First-principles data

According to r2SCAN+rVV10, triclinic Mg<sub>2</sub>In<sub>2</sub>Bi<sub>3</sub> intermetallic (P-1, #2) has a plasma frequency of 4.04 eV, a Fermi-surface rms average of v<sub>F</sub> of 8.25 ×10⁵ m/s, an electrical resistivity times electron MFP of 26.8 ×10⁻¹⁶ Ω m², a plasma frequency along the direction where it is lowest of 2.19 eV, a maximum Drude plasma frequency of 5.31 eV and a ρλ product along the best axis of 16.4 ×10⁻¹⁶ Ω m². According to DFT-PBEsol, trigonal Ga<sub>2</sub>Al<sub>2</sub>AsBi<sub>3</sub> (P3m1, #156) has a min. optical phonon freq. at Γ (imag. as negative) of 26.21 1/cm. According to r2SCAN+rVV10, Ni2CrTe3 (P21/m) has a cell volume per atom of 22.0 Å3/atom. According to r2SCAN+U shifted to the HSE06 gap, monoclinic strontium tungsten oxide (SrW<sub>2</sub>O<sub>6</sub>) (C2/m, #12) has a theoretical absorption onset relative to the band gap of 0.10 eV, an energy at which direct absorption first reaches 10 per micrometre of 2.36 eV and a limiting efficiency of a 0.5-micrometre-thick solar cell based on the direct absorption spectrum of 21.4 %.